Computed values

* MgIr6Si4 (P-6m2): r²SCAN density of states at the Fermi energy 0.28 per eV per atom
* hexagonal ZnO(10-10) grown on orthorhombic Ca2GeO4(100): r2SCAN+rVV10 with HSE06 band edges barrier height for holes going from ZnO to Ca2GeO4 0.84 eV, barrier height for electrons going from Ca2GeO4 to ZnO -2.09 eV
* Ba4PtIn (P21/m): r²SCAN volume per atom 41 Å³/atom
* LaIrPdGe2 (P4/nmm): r²SCAN volume-specific absorption cross-section σ_abs/V of a small sphere in H₂O (400–700 nm) 23 μm²/μm³, volume-specific absorption cross-section σ_abs/V of a small sphere in H₂O (700–1350 nm) 5.6 μm²/μm³
* C15 yttrium dialuminide: r²SCAN real relative permittivity (n² − k²) at 633 nm 4.2, absorptive part ε2 of the complex permittivity for 633 nm light 38
* Zr5Al3P (P63/mcm): r²SCAN volume-specific absorption cross-section σ_abs/V of a small sphere in H₂O (400–700 nm) 17 μm²/μm³, volume-specific absorption cross-section σ_abs/V of a small sphere in H₂O (700–1350 nm) 5.0 μm²/μm³
* Ag2TeI4 (I4/m), +1.6% biaxial strain in the (100) plane: HSE06 volume per atom 41 Å³/atom
* Zr3InN (R-3c): r²SCAN volume-specific absorption cross-section σ_abs/V of a small sphere in H₂O (400–700 nm) 12 μm²/μm³, volume-specific absorption cross-section σ_abs/V of a small sphere in H₂O (700–1350 nm) 5.6 μm²/μm³